Computed values

formula	symmetry	case	theory	remark	result
ZnGa2SiAs4	I-42m	As vacancy	r2SCAN with HSE06 band edges	-	(+/0) charge transition level above the VBM 0.65 eV; (+/0) charge transition level below the CBM 1.03 eV; (0/-) charge transition level above the VBM 0.82 eV; (0/-) charge transition level below the CBM 0.86 eV; (-/2-) charge transition level above the VBM 1.15 eV; (-/2-) charge transition level below the CBM 0.53 eV
TiSn7O16	Immm	oxygen vacancy, at fractional coordinates (0, 0.19, 0.12), position 8l	DD-RSH-CAM	further charges may be stable	(2+/0) charge transition level above the VBM 3.58 eV; (2+/0) charge transition level below the CBM 0.99 eV
BaSc2Te4	Pnma	barium vacancy	DFT-HSE06	-	(0/-) charge transition level above the VBM 0.02 eV; (0/-) charge transition level below the CBM 1.02 eV; (-/2-) charge transition level above the VBM 0.08 eV; (-/2-) charge transition level below the CBM 0.96 eV
hexagonal WSi2	-	hydrogen at an interstitial site	r2SCAN with HSE06 band edges	-	(+/0) charge transition level above the VBM 0.44 eV; (+/0) charge transition level below the CBM 0.00 eV